Computed values

CaSc2PaS6 [R3] was studied in DFT (r2SCAN), where its electron band mass equals 5.40 m0.

ordered KI0.375Br0.125Cl0.5 [#166] was studied in r2SCAN+rVV10, where its electron band mass equals 0.41 m0.